{"compound": "orthorhombic TiPt₅", "space_group": "Cmmm, #65", "method": "EAM (force field)", "cell volume (12 atoms) [Å³]": 184.0}
{"compound": "monoclinic sodium bismuth sulfide", "space_group": "C2/c, #15", "method": "HSE06+D3", "cell volume [Å³]": 358.6, "number of formula units Z": 4, "volume per atom [Å³]": 22.41}
{"compound": "hcp Ta", "space_group": "P63/mmc", "method": "RPBE", "cell volume [Å³]": 38.10, "number of atoms in the cell": 2}
{"compound": "PdAu3S8", "space_group": "P2/m", "method": "vdW-DF-cx", "cell volume (12 atoms) [Å³]": 231.4}